Calculations on tetragonal AlTi$_2$ZrB (space group No. 123) with HSEsol yield a lowest optical phonon at the zone centre (negative if imaginary) of 174.5 cm⁻¹.

Calculations on tetragonal AgMgBa (space group No. 139) with GGA-PBEsol yield a lowest optical phonon at the zone centre (negative if imaginary) of 56.08 cm⁻¹, a resistivity from phonons at 300 K (in the basal plane) of 23.88 μΩ cm, a resistivity from phonons at 300 K (along c) of 73.46 μΩ cm, an electron-phonon coupling constant λ of 0.402 and an electrons' mean free path at 300 K of 6.685 nm.

With DFT-LDA, we obtain for tetragonal In$_3$AuP$_2$Te$_2$ (space group No. 115) a lowest optical phonon at the zone centre (negative if imaginary) of 14.52 cm⁻¹.

Calculations on Mg2ScSn (space group P4/mmm) (-1.2% biaxial strain in the (001) plane) with GGA-PBEsol yield a lowest optical phonon at the zone centre (negative if imaginary) of 143.4 cm⁻¹.

With HSE, we obtain for CdAlSbSe (space group R3m) (-2% biaxial strain in the (0001) plane) a lowest optical phonon at the zone centre (negative if imaginary) of 44.99 cm⁻¹.

Calculations on Cd7S4Te3 (space group R3m) with PET-OMat-S (machine-learned potential) yield a lowest optical phonon at the zone centre (negative if imaginary) of 18.17 cm⁻¹, a mean lattice thermal conductivity at 300 K of 2.558 W/(m K), a lattice thermal conductivity across the c axis at 300 K of 2.699 W/(m K), a lattice thermal conductivity along the c axis at 300 K of 2.276 W/(m K) and a mean lattice thermal conductivity at 300 K with a single isotope of each element of 2.588 W/(m K).

Calculations on orthorhombic TaHfGe (space group No. 46) with GGA-PBEsol yield a lowest optical phonon at the zone centre (negative if imaginary) of 100.9 cm⁻¹, an electron-phonon coupling constant λ of 0.378 and an electrons' mean free path at 300 K of 5.008 nm.

With r²SCAN, we obtain for rhombohedral InB$_4$NSb$_4$ (space group No. 160) a lowest optical phonon at the zone centre (negative if imaginary) of 49.85 cm⁻¹.

Calculations on orthorhombic Pt$_3$Ti$_5$ (space group No. 65) with GGA-PBEsol yield a lowest optical phonon at the zone centre (negative if imaginary) of 46.94 cm⁻¹.

Calculations on tetragonal CaLi$_2$OS (space group No. 123) with DFT-LDA yield a lowest optical phonon at the zone centre (negative if imaginary) of -66.72 cm⁻¹.

Calculations on orthorhombic Pd$_5$Hf (space group No. 65) with HSE yield a lowest optical phonon at the zone centre (negative if imaginary) of 105.2 cm⁻¹.

With r²SCAN, we obtain for rhombohedral MgCd$_4$STe$_4$ (space group No. 160) a lowest optical phonon at the zone centre (negative if imaginary) of 21.53 cm⁻¹.

With GGA-PBEsol, we obtain for cubic Cu$_4$AgAl (space group No. 216) a lowest optical phonon at the zone centre (negative if imaginary) of 62.34 cm⁻¹.

With PET-OMat-S+D3(BJ) (machine-learned potential), we obtain for tetragonal Ca$_4$AsBiO (space group No. 107) a lowest optical phonon at the zone centre (negative if imaginary) of 75.55 cm⁻¹, a mean lattice thermal conductivity at 300 K of 2.874 W/(m K), a lattice thermal conductivity across the c axis at 300 K of 3.270 W/(m K), a lattice thermal conductivity along the c axis at 300 K of 2.082 W/(m K) and a mean lattice thermal conductivity at 300 K with a single isotope of each element of 2.894 W/(m K).

With PET-MAD-S 1.6 (machine-learned potential), we obtain for tetragonal CuRhLa$_2$C (space group No. 123) a lowest optical phonon at the zone centre (negative if imaginary) of 22.35 cm⁻¹.

With HSE, we obtain for cubic Sc$_4$N$_3$ (space group No. 221) a lowest optical phonon at the zone centre (negative if imaginary) of 245.9 cm⁻¹.

Calculations on monoclinic In$_4$N$_3$Sb (space group No. 6) with GFN1-xTB (tight binding) (remark: doubtful: it relaxed to a cell whose proportions differ from the given one's by over 8%) yield a lowest optical phonon at the zone centre (negative if imaginary) of 22.14 cm⁻¹.

With GGA-PBEsol, we obtain for rhombohedral Zn$_4$AgAu$_3$ (space group No. 166) (under +3.38% shear between [0001] and [11$\bar{2}$0]) a lowest optical phonon at the zone centre (negative if imaginary) of 42.66 cm⁻¹.

With rVV10, we obtain for 4Hb-TaS$_2$ (space group No. 194) (ε$_{biax}$ = -1.5% in the (11$\bar{2}$0) plane) a lowest optical phonon at the zone centre (negative if imaginary) of 21.49 cm⁻¹.

With r²SCAN, we obtain for stannite-type SnCdCu$_2$Se$_4$ a lowest optical phonon at the zone centre (negative if imaginary) of 47.89 cm⁻¹, a mean lattice thermal conductivity at 300 K of 5.503 W/(m K), a lattice thermal conductivity across the c axis at 300 K of 5.721 W/(m K), a lattice thermal conductivity along the c axis at 300 K of 5.066 W/(m K) and a mean lattice thermal conductivity at 300 K with a single isotope of each element of 5.554 W/(m K). In the lab, it shows a thermal conductivity of 1.01 W/(m K) (stannite, 298 K) and a thermal conductivity of 1.01 W/(m K).

Calculations on tetragonal CoTa$_2$ (space group No. 140) (ε$_{biax}$ = -2% in the (110) plane) with GGA-PBEsol yield a lowest optical phonon at the zone centre (negative if imaginary) of 96.92 cm⁻¹.

Calculations on cubic BiCo$_4$Mn$_4$Sb$_3$ (space group No. 215) with PET-OMat-S (machine-learned potential) yield a lowest optical phonon at the zone centre (negative if imaginary) of 81.65 cm⁻¹.

Calculations on triclinic Bi$_2$ScSbS$_6$ (space group No. 1) (+1.2% uniaxial deformation along [001]) with GGA-PBEsol yield a lowest optical phonon at the zone centre (negative if imaginary) of 37.29 cm⁻¹, a mean electronic relative permittivity of 11.23 and a long-wavelength refractive index (mean over directions) of 3.351.

With GGA-PBEsol, we obtain for trigonal PbSi$_2$Ge$_3$ (space group No. 156) a lowest optical phonon at the zone centre (negative if imaginary) of 21.90 cm⁻¹.

With PET-OMat-S+D3(BJ) (machine-learned potential), we obtain for 2H beta-GaSe a lowest optical phonon at the zone centre (negative if imaginary) of 18.54 cm⁻¹.

With PET-OMAD-S (machine-learned potential), we obtain for Pt2AgCu (space group P4mm) a lowest optical phonon at the zone centre (negative if imaginary) of 79.24 cm⁻¹.

Calculations on cubic GeF$_4$ (space group No. 217) (P = 4 GPa) with PBEsol+D3 yield a lowest optical phonon at the zone centre (negative if imaginary) of 148.4 cm⁻¹.

With r²SCAN, we obtain for orthorhombic tridymite (SiO2) (space group C2221) (-1% uniaxial strain along [001]) a lowest optical phonon at the zone centre (negative if imaginary) of 52.86 cm⁻¹.

Calculations on CuAu-type IrNb (ε$_{biax}$ = +0.8% in the (110) plane) with GGA-PBEsol yield a lowest optical phonon at the zone centre (negative if imaginary) of 146.3 cm⁻¹.

With r²SCAN, we obtain for HgZn3S4 (space group Cm) (at 1.5 GPa) a lowest optical phonon at the zone centre (negative if imaginary) of 28.23 cm⁻¹.

With GGA-PBEsol, we obtain for rhombohedral Sn$_3$PtS$_7$Se (space group No. 160) a lowest optical phonon at the zone centre (negative if imaginary) of 62.53 cm⁻¹.

Calculations on c-TiS$_2$ (-2.25% biaxial (110) strain at constant perpendicular cell length) with GFN1-xTB (tight binding) yield a lowest optical phonon at the zone centre (negative if imaginary) of 30.11 cm⁻¹.